Computed values

Na3As-type Na$_3$Sb, +2% biaxial strain parallel to (0001) by r2SCAN meta-GGA -> strain normal to the (0001) plane -0.269 %